r2SCAN+rVV10 gives glassy Ti0.71Pb0.2Nb0.09O1.845 (remark: a learned potential made the glass) an electronic dielectric constant of 5.39 and a static dielectric constant of 34.2.

r2SCAN+rVV10 gives amorphous La51Nb49 oxide (remark: a learned potential made the glass; this method failed its lab check; its conductivities tend to be low) a Allen-Feldman thermal conductivity at 300 K of 0.714 W/(m K) and a thermal diffusivity at 300 K of 0.326 mm²/s.

DFT (PBEsol) gives KGaSiS4 (I-4, tetragonal) a lowest optical phonon at the zone centre (negative if imaginary) of 73.81 cm⁻¹, a mean electronic relative permittivity of 4.784, a long-wavelength refractive index (mean over directions) of 2.187 and a birefringence (extraordinary less ordinary index) of -0.058.

r2SCAN meta-GGA predicts that the Mg-Cu compound Mg3Cu (Pnma, orthorhombic) has a volume of 19 Å³ per atom.

r2SCAN meta-GGA predicts that ZnSeBr4 (I-4, tetragonal) has a volume of 30 Å³ per atom.

r2SCAN meta-GGA predicts that IrInGe (iridium indium germanide) (P4/nmm, tetragonal) has a states at the Fermi level of 0.44 per eV per atom.

r2SCAN+rVV10 with HSE06 band edges gives a N dopant on a Te site in ordered Sr0.25Ca0.75Te (Cmmm, orthorhombic) (site 4i at 0 0.25 0) an emission width at 300 K (electron capture at charge 0) of 0.41 eV.

vdW-DF2 gives Mo3VS8 (molybdenum vanadium sulfide) (P-6m2, hexagonal) (-0.75% biaxial strain in the (0001) plane) a volume of 20 Å³ per atom.

r2SCAN+U gives CrCmTeO6 (P-31c, trigonal) an effective density of valence states at 300 K of 1.2e+21 per cm³, a distance to the next valence band of its spin of 0.00 eV and a distance to the valence top of the other spin of 0.30 eV.

r2SCAN+rVV10 gives CsCeGaSe4 (cesium cerium gallium selenide) (P21/m, monoclinic) an energy above hull of 67 meV/atom, a cohesive energy of 4.14 eV/atom and a density of 5.19 g/cm³.

r2SCAN meta-GGA predicts that the (201) surface of Tc-Co compound Tc3Co (Pmmn, orthorhombic) has a work function of 4.6 eV.

r2SCAN meta-GGA gives TiV3Zn2C2 (P3m1) (remark: metallic, and in good metals electrons carry most of the heat) an electronic thermal conductivity by Wiedemann Franz at 300 K of 8.6 W/(m K), a bulk over shear modulus of 1.56, a longitudinal sound speed of 7.05 km/s, a transverse sound speed of 4.14 km/s, a mean sound speed of 4.59 km/s, a Debye temperature of 593 K and a minimum lattice thermal conductivity of 1.6 W/(m K).

r2SCAN+rVV10 shifted to the HSE06 gap gives GdSbO2Br2 (P4mm, tetragonal) a refractive index at 589 nm (across c) of 2.53 and a refractive index at 589 nm (along c) of 2.37.

HSE06 hybrid DFT predicts that a Be dopant on a Pd site (site 2 of 2) in TiAl3-type TaPd3 (1 in 27) has a density of states within about 0.4 eV of the Fermi level of 0.285 states/eV per atom.

r2SCAN meta-GGA gives Ba2Nb2TeO10 (Pbca, orthorhombic) an energy above hull of 0.0 meV/atom, a cohesive energy of 5.86 eV/atom, a density of 5.49 g/cm³ and a formation energy with spin-orbit coupling of -2.681 eV/atom.

r2SCAN meta-GGA gives PuIr3B2 (plutonium iridium boride) (P6/mmm, hexagonal) an interband ε2 (3 eV) of 17 and an interband ε2 (5 eV) of 11.